Computed values

Q: What does PBEsol+DMFT give for NbMo2Se4Te2 in P-6m2 (+1.6% uniaxial strain along [11-20])?
A: The electronic heat capacity coefficient γ is 15.120 mJ/(mol K²).

Task: estimate the PBEsol+DMFT result for PtRh₃Ca₂ in R3̄m (under an applied pressure of 2.5 GPa).
Answer: electronic heat capacity coefficient γ 11.856 mJ/(mol K²)

Q: What does PBEsol+DMFT give for MgCoMn₂ in F4̄3m (at the lattice parameters of Mn₂CoAl)?
A: The electronic heat capacity coefficient γ is 64.28 mJ/(mol K²).

Task: estimate the PBEsol+DMFT result for Zn₂TaTi in P4/mmm.
Answer: electronic heat capacity coefficient γ 12.548 mJ/(mol K²)